- Na3RhCl6 in P-31c, at 300 K: r²SCAN phononic part of the thermal conductivity 0.95 W/(m·K), isotope-pure lattice thermal conductivity (LTC) 0.95 W/(m·K), lattice thermal conductivity at a grain size of 100 nm 0.79 W/(m·K), thermal diffusivity α (lattice only) 0.59 mm²/s, ρc_v 1.61 MJ/(m³ K), Cv-weighted anharmonic phonon linewidth as % of frequency 5.5
- AgVAsO₆ in C2/c, at 300 K: r²SCAN κL,a 8.1 W/(m·K), phonon thermal conductivity along b 6.8 W/(m·K), κ_lat (c axis) 3.8 W/(m·K)
- GeS in P2₁/m, at 600 K: r2SCAN+rVV10 phononic part of the thermal conductivity 2.1 W/(m·K), isotope-pure lattice thermal conductivity (LTC) 2.1 W/(m·K), lattice thermal conductivity at a grain size of 100 nm 1.8 W/(m·K), thermal diffusivity α (lattice only) 1.1 mm²/s, ρc_v 1.88 MJ/(m³ K), Cv-weighted anharmonic phonon linewidth as % of frequency 6.7
- Ba₂CaGa₂P₄ in C2/m, at 600 K: r2SCAN+rVV10 phononic part of the thermal conductivity 1.5 W/(m·K), isotope-pure lattice thermal conductivity (LTC) 1.5 W/(m·K), lattice thermal conductivity at a grain size of 100 nm 1.2 W/(m·K), thermal diffusivity α (lattice only) 0.91 mm²/s, ρc_v 1.64 MJ/(m³ K), Cv-weighted anharmonic phonon linewidth as % of frequency 3.9
- tetragonal Pb₃O₄, at 300 K: r²SCAN phononic part of the thermal conductivity 1.6 W/(m·K), isotope-pure lattice thermal conductivity (LTC) 1.6 W/(m·K), lattice thermal conductivity at a grain size of 100 nm 1.3 W/(m·K), thermal diffusivity α (lattice only) 0.86 mm²/s, ρc_v 1.89 MJ/(m³ K), Cv-weighted anharmonic phonon linewidth as % of frequency 4.4
- CaMg30VO32 in P4/mmm, at 600 K: r2SCAN+U κL,a 14 W/(m·K), phonon thermal conductivity along b 14 W/(m·K), κ_lat (c axis) 14 W/(m·K)
- Ba2SrCaSb2O in Immm, at 300 K: r2SCAN+rVV10 κL,a 2.9 W/(m·K), phonon thermal conductivity along b 2.9 W/(m·K), κ_lat (c axis) 1.2 W/(m·K)
- Ba2Ca2SbAsO in I4mm, at 300 K: r2SCAN+rVV10 κL,a 3.9 W/(m·K), phonon thermal conductivity along b 3.9 W/(m·K), κ_lat (c axis) 1.8 W/(m·K)
- Ni₃PtSi₄ in P2₁/m, at 600 K: r²SCAN (remark: metallic, and in good metals electrons carry most of the heat; by r2SCAN, their part is 44 W/(m K) at 300 K; the lattice part leaves out scattering by electrons, so may be too high) phononic part of the thermal conductivity 2.5 W/(m·K), isotope-pure lattice thermal conductivity (LTC) 2.5 W/(m·K), lattice thermal conductivity at a grain size of 100 nm 1.9 W/(m·K), thermal diffusivity α (lattice only) 0.80 mm²/s, ρc_v 3.15 MJ/(m³ K), Cv-weighted anharmonic phonon linewidth as % of frequency 3.0
- BeSiAsP in I2₁2₁2₁, at 600 K: r²SCAN κL,a 42 W/(m·K), phonon thermal conductivity along b 44 W/(m·K), κ_lat (c axis) 38 W/(m·K)
- GaGeAsSe in P3m1, at 600 K: r2SCAN+rVV10 κL,a 12 W/(m·K), phonon thermal conductivity along b 12 W/(m·K), κ_lat (c axis) 1.1 W/(m·K)
- GaSCl in Pmn2₁, at 600 K: r2SCAN+rVV10 phononic part of the thermal conductivity 1.4 W/(m·K), isotope-pure lattice thermal conductivity (LTC) 1.4 W/(m·K), lattice thermal conductivity at a grain size of 100 nm 1.3 W/(m·K), thermal diffusivity α (lattice only) 0.83 mm²/s, ρc_v 1.72 MJ/(m³ K), Cv-weighted anharmonic phonon linewidth as % of frequency 4.3
- paracelsian (BaAl₂Si₂O₈), at 600 K: r²SCAN κL,a 2.3 W/(m·K), phonon thermal conductivity along b 2.0 W/(m·K), κ_lat (c axis) 2.1 W/(m·K)
- ScAlIrO₆ in P3̄1c, at 300 K: r²SCAN phononic part of the thermal conductivity 11 W/(m·K), isotope-pure lattice thermal conductivity (LTC) 11 W/(m·K), lattice thermal conductivity at a grain size of 100 nm 6.5 W/(m·K), thermal diffusivity α (lattice only) 4.0 mm²/s, ρc_v 2.78 MJ/(m³ K), Cv-weighted anharmonic phonon linewidth as % of frequency 1.0
- BiCrGeO6 in P42nm, at 300 K: r2SCAN+U κL,a 15 W/(m·K), phonon thermal conductivity along b 15 W/(m·K), κ_lat (c axis) 18 W/(m·K)
- BaAgB9O15 in R3c, at 300 K: r²SCAN κL,a 1.0 W/(m·K), phonon thermal conductivity along b 1.0 W/(m·K)
- KHoW2O8 in C2/c, at 600 K: r²SCAN phononic part of the thermal conductivity 1.6 W/(m·K), isotope-pure lattice thermal conductivity (LTC) 1.6 W/(m·K), lattice thermal conductivity at a grain size of 100 nm 1.5 W/(m·K), thermal diffusivity α (lattice only) 0.54 mm²/s, ρc_v 2.91 MJ/(m³ K), Cv-weighted anharmonic phonon linewidth as % of frequency 4.3
- PdSeO₃ in P2₁/m, at 600 K: r2SCAN+rVV10 phononic part of the thermal conductivity 4.0 W/(m·K), isotope-pure lattice thermal conductivity (LTC) 4.0 W/(m·K), lattice thermal conductivity at a grain size of 100 nm 3.2 W/(m·K), thermal diffusivity α (lattice only) 1.6 mm²/s, ρc_v 2.54 MJ/(m³ K), Cv-weighted anharmonic phonon linewidth as % of frequency 2.2
- Ga₂Te₅ in C2/m, at 600 K: r2SCAN+rVV10 κL,a 0.41 W/(m·K), phonon thermal conductivity along b 2.7 W/(m·K), κ_lat (c axis) 0.56 W/(m·K)
- La2OS2 in Cmc21, at 300 K: r²SCAN phononic part of the thermal conductivity 2.2 W/(m·K), isotope-pure lattice thermal conductivity (LTC) 2.2 W/(m·K), lattice thermal conductivity at a grain size of 100 nm 1.7 W/(m·K), thermal diffusivity α (lattice only) 1.4 mm²/s, ρc_v 1.64 MJ/(m³ K), Cv-weighted anharmonic phonon linewidth as % of frequency 3.4
- BaSrAl₄O₈ in Imm2, at 600 K: r²SCAN κL,a 2.4 W/(m·K), phonon thermal conductivity along b 2.3 W/(m·K), κ_lat (c axis) 2.2 W/(m·K)
- CuGaAlO4 in P4122, at 300 K: r²SCAN phononic part of the thermal conductivity 15 W/(m·K), isotope-pure lattice thermal conductivity (LTC) 15 W/(m·K), lattice thermal conductivity at a grain size of 100 nm 7.1 W/(m·K), thermal diffusivity α (lattice only) 5.0 mm²/s, ρc_v 3.08 MJ/(m³ K), Cv-weighted anharmonic phonon linewidth as % of frequency 1.6
- CuAu-I GaAlAs₂, at 600 K: r²SCAN phononic part of the thermal conductivity 19 W/(m·K), isotope-pure lattice thermal conductivity (LTC) 19 W/(m·K), lattice thermal conductivity at a grain size of 100 nm 9.1 W/(m·K), thermal diffusivity α (lattice only) 11 mm²/s, ρc_v 1.77 MJ/(m³ K), Cv-weighted anharmonic phonon linewidth as % of frequency 0.89
- CeH₂CP₂O₆ in C2/m, at 300 K: r2SCAN+U phononic part of the thermal conductivity 4.3 W/(m·K), isotope-pure lattice thermal conductivity (LTC) 4.3 W/(m·K), lattice thermal conductivity at a grain size of 100 nm 3.0 W/(m·K), thermal diffusivity α (lattice only) 2.2 mm²/s, ρc_v 2.01 MJ/(m³ K), Cv-weighted anharmonic phonon linewidth as % of frequency 2.3
- IrO₂ in P4₂/mnm, at 600 K: r²SCAN (remark: metallic, and in good metals electrons carry most of the heat; by r2SCAN, their part is 85 W/(m K) at 300 K; the lattice part leaves out scattering by electrons, so may be too high) κL,a 50 W/(m·K), phonon thermal conductivity along b 50 W/(m·K), κ_lat (c axis) 110 W/(m·K)
- BaCa3Te4 in P63/mmc, at 600 K: r2SCAN+rVV10 phononic part of the thermal conductivity 1.7 W/(m·K), isotope-pure lattice thermal conductivity (LTC) 1.7 W/(m·K), lattice thermal conductivity at a grain size of 100 nm 1.4 W/(m·K), thermal diffusivity α (lattice only) 1.4 mm²/s, ρc_v 1.19 MJ/(m³ K), Cv-weighted anharmonic phonon linewidth as % of frequency 3.5
- Lu₂O₂S in P3̄m1, at 600 K: r²SCAN phononic part of the thermal conductivity 6.8 W/(m·K), isotope-pure lattice thermal conductivity (LTC) 6.8 W/(m·K), lattice thermal conductivity at a grain size of 100 nm 4.7 W/(m·K), thermal diffusivity α (lattice only) 2.7 mm²/s, ρc_v 2.57 MJ/(m³ K), Cv-weighted anharmonic phonon linewidth as % of frequency 2.6
- ZnScInS₄ in Imma, at 300 K: r²SCAN phononic part of the thermal conductivity 5.4 W/(m·K), isotope-pure lattice thermal conductivity (LTC) 5.5 W/(m·K), lattice thermal conductivity at a grain size of 100 nm 2.7 W/(m·K), thermal diffusivity α (lattice only) 3.0 mm²/s, ρc_v 1.79 MJ/(m³ K), Cv-weighted anharmonic phonon linewidth as % of frequency 2.3
- Nb₅B₆ in Cmmm, at 600 K: r²SCAN (remark: metallic, and in good metals electrons carry most of the heat; by r2SCAN, their part is 59 W/(m K) at 300 K; the lattice part leaves out scattering by electrons, so may be too high) phononic part of the thermal conductivity 40 W/(m·K), isotope-pure lattice thermal conductivity (LTC) 42 W/(m·K), lattice thermal conductivity at a grain size of 100 nm 23 W/(m·K), thermal diffusivity α (lattice only) 12 mm²/s, ρc_v 3.48 MJ/(m³ K), Cv-weighted anharmonic phonon linewidth as % of frequency 0.72
- YVO₃ in P6₃cm, at 600 K: r2SCAN+U phononic part of the thermal conductivity 5.4 W/(m·K), isotope-pure lattice thermal conductivity (LTC) 5.5 W/(m·K), lattice thermal conductivity at a grain size of 100 nm 4.0 W/(m·K), thermal diffusivity α (lattice only) 1.8 mm²/s, ρc_v 3.08 MJ/(m³ K), Cv-weighted anharmonic phonon linewidth as % of frequency 3.9
- CaIn₂O₄ in Fd3̄m, at 600 K: r²SCAN phononic part of the thermal conductivity 6.8 W/(m·K), isotope-pure lattice thermal conductivity (LTC) 6.8 W/(m·K), lattice thermal conductivity at a grain size of 100 nm 4.2 W/(m·K), thermal diffusivity α (lattice only) 2.5 mm²/s, ρc_v 2.74 MJ/(m³ K), Cv-weighted anharmonic phonon linewidth as % of frequency 3.6
- HfAl₄C₄ in P3̄m1, at 600 K: r²SCAN (remark: metallic, and in good metals electrons carry most of the heat; by r2SCAN, their part is 6.7 W/(m K) at 300 K; the lattice part leaves out scattering by electrons, so may be too high) phononic part of the thermal conductivity 7.7 W/(m·K), isotope-pure lattice thermal conductivity (LTC) 7.8 W/(m·K), lattice thermal conductivity at a grain size of 100 nm 6.5 W/(m·K), thermal diffusivity α (lattice only) 2.4 mm²/s, ρc_v 3.17 MJ/(m³ K), Cv-weighted anharmonic phonon linewidth as % of frequency 2.2